Calculated properties

Compound	Symmetry	Method	Result
Tl₂Hg₂PdCl₈	#12	r²SCAN+rVV10	band centre from the valence band top (filled shells, Pd 4d) -1.55 eV; electrons per atom (filled shells, Cl 3p) 5.4; band centre from the valence band top (filled shells, Cl 3p) -2.61 eV
KNpSnCl₆	#163	r²SCAN+U	band centre from the valence band top (filled shells, Sn 5s) -5.03 eV; electrons per atom (filled shells, Sn 5p) 1.2; electrons per atom (filled shells, Cl 3p) 5.5; band centre from the valence band top (filled shells, Cl 3p) -3.16 eV
In₃CrS₆	#146	DFT-r2SCAN	band centre from the valence band top (filled shells, S 3p) -2.22 eV
Sb2Te3	C2/m	r²SCAN+rVV10	band centre from the valence band top (filled shells, Te 5p) -2.58 eV
CsTlCdBr4	P21/m	r²SCAN+rVV10	band centre from the valence band top (filled shells, Cd 4d) -7.33 eV; electrons per atom (filled shells, Br 4p) 5.6; band centre from the valence band top (filled shells, Br 4p) -1.32 eV
LaAgSn₂Se₄	#10	r²SCAN+rVV10	band centre from the valence band top (filled shells, Sn 5s) -6.01 eV; electrons per atom (filled shells, Sn 5p) 1.6; electrons per atom (filled shells, Se 4p) 4.6; band centre from the valence band top (filled shells, Se 4p) -3.15 eV
CaCeCuSe3	Cmcm	r²SCAN+rVV10	band centre from the valence band top (filled shells, Se 4p) -3.42 eV
PbMnInBr₅	#15	r²SCAN+U+rVV10	band centre from the valence band top (filled shells, In 5s) -1.99 eV; electrons per atom (filled shells, In 5p) 0.8; electrons per atom (filled shells, Br 4p) 5.5; band centre from the valence band top (filled shells, Br 4p) -2.03 eV